Calculated properties

formula  space group  functional  result
PrW2Si2C  #123  r²SCAN, with independent particles  film's extinction coefficient k at 365 nm 2.65; film's refractive index n at 365 nm 3.20
SiAsPo3  R-3  r²SCAN+rVV10  nearest neighbours (Si–Si) 2.29 Å; nearest neighbours (Si–Po) 2.63 Å; nearest neighbours (As–Po) 2.99 Å
LaCuZnIn  F-43m  r²SCAN  interband ε2 (0.5 eV) 3.4; interband ε2 (0.75 eV) 7.3; interband ε2 (1 eV) 19; interband ε2 (1.25 eV) 36; interband ε2 (1.5 eV) 39; interband ε2 (2 eV) 18
rhombohedral NiCl2(0001)/tetragonal ScVO4(100)  -  r²SCAN+rVV10  work of separation 0.259 J/m²; shortest distance across 3.07 Å; interface dipole -0.131 eV